| crystal | symmetry | observed | theory | result |
|---|---|---|---|---|
| BaAlBi2 | Cmcm | - | r2SCAN+rVV10 | energy above the hull (EAH) 78 meV/atom; cohesive energy (E_coh) 3.30 eV per atom; total DOS at the Fermi energy 0.31 per eV per atom; band-structure Sommerfeld coefficient γ_band 2.92 mJ/(mol K²); ρ 7.21 g/cc; formation energy with SOC -0.514 eV per atom |
| monoclinic zirconium nitride Zr6N5 | C2/m, No. 12 | - | r2SCAN | energy above the hull (EAH) 0.0 meV/atom; cohesive energy (E_coh) 7.08 eV per atom; total DOS at the Fermi energy 0.38 per eV per atom; band-structure Sommerfeld coefficient γ_band 9.8 mJ/(mol K²); ρ 7.06 g/cc |
| monoclinic Mg2Ag5 intermetallic | C2/c, No. 15 | - | r2SCAN | energy above the hull (EAH) 22 meV/atom; cohesive energy (E_coh) 2.66 eV per atom; total DOS at the Fermi energy 0.27 per eV per atom; band-structure Sommerfeld coefficient γ_band 4.48 mJ/(mol K²); ρ 7.93 g/cc |
| Ti4Ni3Zn2 | C2/m | - | r2SCAN | energy above the hull (EAH) 87 meV/atom; cohesive energy (E_coh) 4.24 eV per atom; total DOS at the Fermi energy 0.78 per eV per atom; band-structure Sommerfeld coefficient γ_band 16.56 mJ/(mol K²); ρ 6.72 g/cc |
| rocksalt yttrium arsenide (YAs) | Fm-3m, No. 225 | cohesive energy 1043 kJ/mol (heats of formation), density 5.59 g/cm³ (298 K) | r2SCAN | energy above the hull (EAH) 0.0 meV/atom; cohesive energy (E_coh) 5.31 eV per atom; total DOS at the Fermi energy 0.08 per eV per atom; band-structure Sommerfeld coefficient γ_band 0.36 mJ/(mol K²); ρ 5.51 g/cc |
| monoclinic lanthanum palladium germanide La5Pd2Ge5 | C2/m, No. 12 | - | r2SCAN | energy above the hull (EAH) 83 meV/atom; cohesive energy (E_coh) 4.85 eV per atom; total DOS at the Fermi energy 0.51 per eV per atom; band-structure Sommerfeld coefficient γ_band 14.5 mJ/(mol K²); ρ 6.93 g/cc |
| Fe3In2S2 | R-3m | - | r2SCAN | energy above the hull (EAH) 145 meV/atom; cohesive energy (E_coh) 3.79 eV per atom; total DOS at the Fermi energy 0.54 per eV per atom; band-structure Sommerfeld coefficient γ_band 8.89 mJ/(mol K²); ρ 6.40 g/cc |
| monoclinic Y6C2SeS3 | C2/m, No. 12 | - | r2SCAN | energy above the hull (EAH) 25 meV/atom; cohesive energy (E_coh) 6.04 eV per atom; total DOS at the Fermi energy 0.27 per eV per atom; band-structure Sommerfeld coefficient γ_band 7.7 mJ/(mol K²); ρ 5.01 g/cc |
| trigonal GdSiBr | P-3m1, No. 164 | - | r2SCAN+rVV10 | energy above the hull (EAH) 0.0 meV/atom; cohesive energy (E_coh) 4.90 eV per atom; total DOS at the Fermi energy 0.23 per eV per atom; band-structure Sommerfeld coefficient γ_band 1.65 mJ/(mol K²); ρ 5.90 g/cc |
| monoclinic TiAsTe4 | C2/m, No. 12 | - | r2SCAN+rVV10 | energy above the hull (EAH) 58 meV/atom; cohesive energy (E_coh) 3.36 eV per atom; total DOS at the Fermi energy 0.44 per eV per atom; band-structure Sommerfeld coefficient γ_band 6.24 mJ/(mol K²); ρ 6.25 g/cc; formation energy with SOC -0.363 eV per atom |
| monoclinic Ba6P2Br3Cl | C2/m, No. 12 | - | r2SCAN+rVV10 | energy above the hull (EAH) 18 meV/atom; cohesive energy (E_coh) 4.11 eV per atom; total DOS at the Fermi energy 0.36 per eV per atom; band-structure Sommerfeld coefficient γ_band 10.1 mJ/(mol K²); ρ 4.58 g/cc |
| monoclinic Fe3Al4 intermetallic | C2/m, No. 12 | - | r2SCAN | energy above the hull (EAH) 0.0 meV/atom; cohesive energy (E_coh) 4.30 eV per atom; total DOS at the Fermi energy 0.28 per eV per atom; band-structure Sommerfeld coefficient γ_band 4.62 mJ/(mol K²); ρ 4.85 g/cc |